Computed values

Formula  Symmetry  Functional  Result
Hf6RhTe2  P-62m  DFT (r2SCAN)  energy above the convex hull 24 meV/atom; atomisation energy per atom 5.93 eV/atom; DOS at the Fermi level 0.50 per eV per atom; γ$_{band}$ 10.53 mJ/(mol K²); D$_{calc}$ 12.62 g/cm³; formation energy per atom including spin-orbit coupling -0.574 eV/atom
monoclinic Pt$_{5}$Ga  C2/m  DFT (r2SCAN)  energy above the convex hull 52 meV/atom; atomisation energy per atom 5.47 eV/atom; DOS at the Fermi level 0.89 per eV per atom; γ$_{band}$ 12.60 mJ/(mol K²); D$_{calc}$ 19.16 g/cm³; formation energy per atom including spin-orbit coupling -0.247 eV/atom
monoclinic Pd$_{5}$Sb$_{2}$Te$_{2}$  C2/m  DFT (r2SCAN)  energy above the convex hull 90 meV/atom; atomisation energy per atom 3.67 eV/atom; DOS at the Fermi level 0.41 per eV per atom; γ$_{band}$ 8.82 mJ/(mol K²); D$_{calc}$ 8.83 g/cm³; formation energy per atom including spin-orbit coupling -0.315 eV/atom
tetragonal LaPd$_{7}$Bi$_{2}$  I4/mmm  DFT (r2SCAN)  energy above the convex hull 90 meV/atom; atomisation energy per atom 4.13 eV/atom; DOS at the Fermi level 0.34 per eV per atom; γ$_{band}$ 8.0 mJ/(mol K²); D$_{calc}$ 10.79 g/cm³; formation energy per atom including spin-orbit coupling -0.374 eV/atom
monoclinic Y$_{2}$Ag$_{3}$GeTe$_{6}$  C2/m  r²SCAN+rVV10  energy above the convex hull 84 meV/atom; atomisation energy per atom 3.77 eV/atom; DOS at the Fermi level 0.34 per eV per atom; γ$_{band}$ 9.6 mJ/(mol K²); D$_{calc}$ 6.69 g/cm³; formation energy per atom including spin-orbit coupling -0.658 eV/atom
orthorhombic SrAu$_{5}$Si$_{2}$  Immm  DFT (r2SCAN)  energy above the convex hull 23 meV/atom; atomisation energy per atom 3.89 eV/atom; DOS at the Fermi level 0.29 per eV per atom; γ$_{band}$ 5.52 mJ/(mol K²); D$_{calc}$ 11.92 g/cm³; formation energy per atom including spin-orbit coupling -0.375 eV/atom
orthorhombic Cu$_{3}$MnO$_{6}$  Cmmm  r²SCAN+U  energy above the convex hull 80 meV/atom; DOS at the Fermi level 0.17 per eV per atom; γ$_{band}$ 3.9 mJ/(mol K²); D$_{calc}$ 5.74 g/cm³
CsOsTaO6  Imma  DFT (r2SCAN)  energy above the convex hull 7 meV/atom; atomisation energy per atom 5.87 eV/atom; DOS at the Fermi level 0.49 per eV per atom; γ$_{band}$ 10.44 mJ/(mol K²); D$_{calc}$ 7.22 g/cm³; formation energy per atom including spin-orbit coupling -2.115 eV/atom
tetragonal CsTl$_{6}$Bi$_{2}$  P4/mmm  r²SCAN+rVV10  energy above the convex hull 35 meV/atom; atomisation energy per atom 2.34 eV/atom; DOS at the Fermi level 0.53 per eV per atom; γ$_{band}$ 11.25 mJ/(mol K²); D$_{calc}$ 9.51 g/cm³; formation energy per atom including spin-orbit coupling -0.138 eV/atom
tetragonal MnPt$_{6}$Au  P4/mmm  DFT (r2SCAN)  energy above the convex hull 30 meV/atom; atomisation energy per atom 5.33 eV/atom; DOS at the Fermi level 0.82 per eV per atom; γ$_{band}$ 15.44 mJ/(mol K²); D$_{calc}$ 19.2 g/cm³; formation energy per atom including spin-orbit coupling -0.226 eV/atom
Rh2AuAl3  P4/mmm  DFT (r2SCAN)  energy above the convex hull 55 meV/atom; atomisation energy per atom 5.04 eV/atom; DOS at the Fermi level 0.26 per eV per atom; γ$_{band}$ 3.72 mJ/(mol K²); D$_{calc}$ 9.46 g/cm³; formation energy per atom including spin-orbit coupling -0.863 eV/atom
NbPtSe4  Cm  r²SCAN+rVV10  energy above the convex hull 105 meV/atom; atomisation energy per atom 4.57 eV/atom; DOS at the Fermi level 0.63 per eV per atom; γ$_{band}$ 8.94 mJ/(mol K²); D$_{calc}$ 7.47 g/cm³; formation energy per atom including spin-orbit coupling -0.615 eV/atom
tetragonal LaPdPtSi$_{2}$  P4/nmm  DFT (r2SCAN)  energy above the convex hull 0.0 meV/atom; atomisation energy per atom 5.71 eV/atom; DOS at the Fermi level 0.47 per eV per atom; γ$_{band}$ 5.50 mJ/(mol K²); D$_{calc}$ 9.00 g/cm³; formation energy per atom including spin-orbit coupling -1.103 eV/atom
monoclinic Sr$_{3}$Cu$_{2}$P$_{4}$  C2/m  DFT (r2SCAN)  energy above the convex hull 44 meV/atom; atomisation energy per atom 3.88 eV/atom; DOS at the Fermi level 0.12 per eV per atom; γ$_{band}$ 2.61 mJ/(mol K²); D$_{calc}$ 4.39 g/cm³
Y3Ni2RhIn3  P-62m  DFT (r2SCAN)  energy above the convex hull 36 meV/atom; atomisation energy per atom 4.43 eV/atom; DOS at the Fermi level 0.94 per eV per atom; γ$_{band}$ 19.89 mJ/(mol K²); D$_{calc}$ 7.47 g/cm³
tetragonal ScRu$_{5}$Al$_{4}$  P4/mmm  DFT (r2SCAN)  energy above the convex hull 30 meV/atom; atomisation energy per atom 5.64 eV/atom; DOS at the Fermi level 0.88 per eV per atom; γ$_{band}$ 20.7 mJ/(mol K²); D$_{calc}$ 7.88 g/cm³
monoclinic Tl$_{3}$NpSn$_{2}$Te$_{6}$  C2/m  r²SCAN+rVV10  energy above the convex hull 34 meV/atom; atomisation energy per atom 3.34 eV/atom; DOS at the Fermi level 0.59 per eV per atom; γ$_{band}$ 16.7 mJ/(mol K²); D$_{calc}$ 7.53 g/cm³; formation energy per atom including spin-orbit coupling -0.476 eV/atom
orthorhombic Ca2AuTe  No. 63  r²SCAN+rVV10  energy above the convex hull 92 meV/atom; atomisation energy per atom 3.96 eV/atom; DOS at the Fermi level 0.41 per eV per atom; γ$_{band}$ 3.84 mJ/(mol K²); D$_{calc}$ 5.86 g/cm³; formation energy per atom including spin-orbit coupling -1.276 eV/atom
CaYMg2Au4  R-3m  DFT (r2SCAN)  energy above the convex hull 34 meV/atom; atomisation energy per atom 3.66 eV/atom; DOS at the Fermi level 0.53 per eV per atom; γ$_{band}$ 10.08 mJ/(mol K²); D$_{calc}$ 9.72 g/cm³; formation energy per atom including spin-orbit coupling -0.755 eV/atom
monoclinic Sc$_{6}$GeSe$_{3}$S$_{2}$  C2/m  DFT (r2SCAN)  energy above the convex hull 19 meV/atom; atomisation energy per atom 5.27 eV/atom; DOS at the Fermi level 0.45 per eV per atom; γ$_{band}$ 12.7 mJ/(mol K²); D$_{calc}$ 4.54 g/cm³
CaRhGe2  Immm  DFT (r2SCAN)  energy above the convex hull 73 meV/atom; atomisation energy per atom 4.50 eV/atom; DOS at the Fermi level 0.50 per eV per atom; γ$_{band}$ 4.76 mJ/(mol K²); D$_{calc}$ 6.21 g/cm³
tetragonal CaNi$_{12}$  I4/mmm  DFT (r2SCAN)  energy above the convex hull 43 meV/atom; atomisation energy per atom 4.45 eV/atom; DOS at the Fermi level 1.21 per eV per atom; γ$_{band}$ 37.2 mJ/(mol K²); D$_{calc}$ 8.00 g/cm³
rhombohedral MnScCr$_{2}$Se$_{6}$  R3  DFT (r2SCAN)  energy above the convex hull 100 meV/atom; atomisation energy per atom 3.96 eV/atom; DOS at the Fermi level 0.37 per eV per atom; γ$_{band}$ 8.7 mJ/(mol K²); D$_{calc}$ 5.27 g/cm³
tetragonal Sr$_{5}$Ga$_{2}$Sn  I4/mcm  DFT (r2SCAN)  energy above the convex hull 8 meV/atom; atomisation energy per atom 2.77 eV/atom; DOS at the Fermi level 0.53 per eV per atom; γ$_{band}$ 9.92 mJ/(mol K²); D$_{calc}$ 4.03 g/cm³; formation energy per atom including spin-orbit coupling -0.533 eV/atom